* CrHfSi (P-62m): r²SCAN interband ε2 at 3 eV 16, interband ε2 at 5 eV 9.8
* Ba4O3 (P-43m), (100) slab, outermost layer a half layer of O, subsurface 2 Ba: r2SCAN+rVV10 isotropic surface stress f (tensile positive) -0.4 N/m